| Crystal | Symmetry | Case | Method | Remark | Result |
|---|---|---|---|---|---|
| monoclinic FeSbS | P2₁/c, No. 14 | sulfur-site phosphorus | r²SCAN with HSE06 band edges | - | emission linewidth at room temperature for electron capture by the 0 charge state 0.26 eV |
| tetragonal AgBi₄F₁₃ | I-4, No. 82 | bismuth interstitial | r²SCAN with HSE06 band edges | further charges may be stable | FWHM at room temperature of the luminescence from hole capture by a centre of charge +2 0.67 eV |
| orthorhombic Sr₂ScGaO₅ | - | strontium-site europium | r²SCAN with HSE06 band edges | - | FWHM at room temperature of the luminescence from hole capture by a centre of charge 0 0.55 eV |
| orthorhombic BaMgO₂ | Cmcm, No. 63 | magnesium vacancy | r²SCAN with HSE06 band edges | - | emission linewidth at room temperature for electron capture by the -1 charge state 0.55 eV |
| triclinic antimony thiophosphate | P-1, No. 2 | hydrogen at an interstitial site | r²SCAN+rVV10 with HSE06 band edges | - | emission linewidth at room temperature for electron capture by the 0 charge state 0.49 eV |
| ZnSe2O5 | Pbcn | F on O's site, site 4c at 0 0.43 0.25 | r²SCAN with HSE06 band edges | - | FWHM at room temperature of the luminescence from hole capture by a centre of charge 0 0.72 eV |
| tetragonal BaMo₄O₈(PO₄)₂ | I-42m, No. 121 | oxygen-site carbon, site 8i at 0.13 0.13 0.59 | r²SCAN with HSE06 band edges | further charges may be stable | FWHM at room temperature of the luminescence from hole capture by a centre of charge -1 0.65 eV |
| clinoenstatite-type magnesium metagermanate | - | oxygen-site nitrogen, site 8f at 0.14 0.43 0.6 | r²SCAN with HSE06 band edges | - | emission linewidth at room temperature for electron capture by the 0 charge state 0.71 eV |
| alpha-lithium orthoborate | - | oxygen-site fluorine, site 4e at 0.47 0.14 0.4 | r²SCAN with HSE06 band edges | - | FWHM at room temperature of the luminescence from hole capture by a centre of charge -1 1.13 eV |
| sanmartinite (zinc tungstate) | - | oxygen interstitial | r²SCAN with HSE06 band edges | further charges may be stable | FWHM at room temperature of the luminescence from hole capture by a centre of charge -2 0.66 eV |
| 4H-silicon carbide | P6₃mc, No. 186 | carbon-site lithium, site 2a at 0 0 0.19 | HSE06 hybrid DFT | further charges may be stable | emission linewidth at room temperature for electron capture by the +2 charge state 0.46 eV |
| tetragonal yttrium oxyfluoride | - | oxygen-site nitrogen | r²SCAN with HSE06 band edges | - | emission linewidth at room temperature for electron capture by the 0 charge state 0.73 eV |
| orthorhombic CuBSe₂ | Pna2₁, No. 33 | boron interstitial | r²SCAN with HSE06 band edges | further charges may be stable | emission linewidth at room temperature for electron capture by the +1 charge state 0.22 eV |
| orthorhombic ordered Sc₀.₅Al₀.₅N | Pmc2₁, No. 26 | aluminum vacancy | r²SCAN with HSE06 band edges | - | emission linewidth at room temperature for electron capture by the -2 charge state 0.57 eV |
| rhombohedral LuBi₃O₆ | R-3, No. 148 | lutetium-site cobalt, site 3a at 0 0 0 | r²SCAN with HSE06 band edges | further charges may be stable; Its formation energy is below zero at every Fermi level, so either the crystal takes up this defect in bulk, or a competing phase that would limit it isn't listed | emission linewidth at room temperature for electron capture by the +1 charge state 0.45 eV |
| Ag2Ti4O9 | C2/m | Nb on Ti's site, site 4i at 0.39 0 0.14 | r²SCAN with HSE06 band edges | further charges may be stable | FWHM at room temperature of the luminescence from hole capture by a centre of charge 0 0.55 eV |
| α-silicon nitride | - | silicon-site manganese, site 6c at 0.08 0.51 0 | HSE06 hybrid DFT | further charges may be stable | FWHM at room temperature of the luminescence from hole capture by a centre of charge -2 0.69 eV |
| monoclinic KBaYSi₂O₇ | P2₁/c, No. 14 | barium antisite on the potassium site | r²SCAN with HSE06 band edges | further charges may be stable | FWHM at room temperature of the luminescence from hole capture by a centre of charge 0 0.57 eV |
| CsHoCdTe3 | Cmcm | F on Te's site, site 8f at 0 0.38 0.54 | r²SCAN+rVV10 with HSE06 band edges | further charges may be stable | FWHM at room temperature of the luminescence from hole capture by a centre of charge -1 0.46 eV |
| zinc rhodium oxide spinel | - | zinc-site aluminum | r²SCAN with HSE06 band edges | further charges may be stable | FWHM at room temperature of the luminescence from hole capture by a centre of charge 0 0.50 eV |
| beta-zinc pyrovanadate | - | oxygen vacancy, site 2c at 0 0 0.5 | r²SCAN with HSE06 band edges | further charges may be stable; The perfect crystal gains by a distortion that a defect or a carrier set off in another calculation, so it is probably unstable at 0 K, and these numbers are for the undistorted form | FWHM at room temperature of the luminescence from hole capture by a centre of charge +1 0.72 eV |
| orthorhombic Rb₂Li₁₄Pb₃O₁₄ | Immm, No. 71 | lead antisite on the lithium site, site 16o at 0.23 0.34 0.13 | r²SCAN with HSE06 band edges | further charges may be stable | emission linewidth at room temperature for electron capture by the +3 charge state 0.61 eV |
| 10H-zinc sulphide | - | sulfur vacancy, site 2a at 0 0 0.28 | r²SCAN with HSE06 band edges | - | FWHM at room temperature of the luminescence from hole capture by a centre of charge +1 0.56 eV |
| tetragonal MgHgZn₂Se₄ | I-42m, No. 121 | magnesium-site manganese | r²SCAN+rVV10 with HSE06 band edges | - | emission linewidth at room temperature for electron capture by the +1 charge state 0.25 eV |
| ordered Hf₀.₅Zr₀.₅O₂ | P-1, No. 2 | zirconium-site aluminum | r²SCAN with HSE06 band edges | - | emission linewidth at room temperature for electron capture by the 0 charge state 0.69 eV |
| orthorhombic AgBi₂InS₅ | Cmc2₁, No. 36 | indium antisite on the bismuth site, site 4a at 0 0.35 0.28 | r²SCAN with HSE06 band edges | further charges may be stable | FWHM at room temperature of the luminescence from hole capture by a centre of charge -1 0.38 eV |
| Ga2SiSe | I-42d | Ni on Ga's site | r²SCAN with HSE06 band edges | further charges may be stable | emission linewidth at room temperature for electron capture by the 0 charge state 0.22 eV |